Calculated properties

With r2SCAN+rVV10, we obtain for C<sub>11</sub>H<sub>17</sub>NO<sub>5</sub> (P2<sub>1</sub>) an energy above hull of 255 meV/atom, a cohesive energy of 4.52 eV/atom and a density of 1.37 g/cm³.
With r2SCAN+rVV10, we obtain for C<sub>6</sub>H<sub>12</sub>PN<sub>3</sub>S (R3m) an energy above hull of 201 meV/atom, a cohesive energy of 4.24 eV/atom and a density of 1.57 g/cm³.
With r2SCAN+rVV10, we obtain for rhombohedral BiI3 (R-3) an energy above hull of 0.0 meV/atom, a cohesive energy of 2.24 eV/atom, a density of 5.70 g/cm³ and a formation energy with spin-orbit coupling of -0.433 eV/atom. In experiments on it, the cohesive energy is 1.62 eV per atom (heats of formation), the density is 5.778 g/cm³ (hexagonal, 288 K) and the formation enthalpy is -150.6 kJ/mol (298 K).
With DFT-r2SCAN, we obtain for LiDyS<sub>2</sub> (lithium dysprosium sulfide) (R-3m) (remark: 4f levels left out) an energy above hull of 0.0 meV/atom and a density of 4.76 g/cm³.
With DFT-r2SCAN, we obtain for Cs<sub>2</sub>MoIO<sub>4</sub>F<sub>5</sub> (Cmc2<sub>1</sub>) an energy above hull of 6 meV/atom, a cohesive energy of 4.02 eV/atom, a density of 4.30 g/cm³ and a formation energy with spin-orbit coupling of -2.165 eV/atom.
Calculations on C7H6O4 (P-1) with r2SCAN+rVV10 yield an energy above hull of 173 meV/atom, a cohesive energy of 5.18 eV/atom and a density of 1.68 g/cm³.
Calculations on RbCrP<sub>2</sub>SeS<sub>6</sub> (C2) with r2SCAN+rVV10 yield an energy above hull of 1 meV/atom, a cohesive energy of 3.69 eV/atom and a density of 2.90 g/cm³.
With r2SCAN+U, we obtain for orthorhombic Na<sub>2</sub>Fe(PO<sub>4</sub>)F an energy above hull of 0.0 meV/atom and a density of 3.39 g/cm³.
With r2SCAN+rVV10, we obtain for Cu<sub>2</sub>GaCl<sub>6</sub> (copper gallium chloride) (P-1) an energy above hull of 20 meV/atom, a cohesive energy of 3.15 eV/atom and a density of 3.13 g/cm³.
With r2SCAN+rVV10, we obtain for Cs<sub>3</sub>SnTe<sub>3</sub> (cesium tin telluride) (C2/c) an energy above hull of 0.0 meV/atom, a cohesive energy of 2.97 eV/atom, a density of 4.67 g/cm³ and a formation energy with spin-orbit coupling of -1.069 eV/atom. In the lab, Cs3SnTe3 (monoclinic) shows a density of 4.695 g/cm³ (single crystal, 223 K, calculated from lattice parameters, X-ray).
Calculations on K<sub>5</sub>TlCl<sub>6</sub> (potassium thallium chloride) (C2/m) with r2SCAN+rVV10 yield an energy above hull of 6 meV/atom, a cohesive energy of 3.34 eV/atom, a density of 2.77 g/cm³ and a formation energy with spin-orbit coupling of -2.088 eV/atom.
With DFT-r2SCAN, we obtain for LuAg<sub>2</sub>ScO<sub>4</sub> (lutetium silver scandium oxide) (P-3m1) an energy above hull of 18 meV/atom, a cohesive energy of 5.65 eV/atom and a density of 7.06 g/cm³.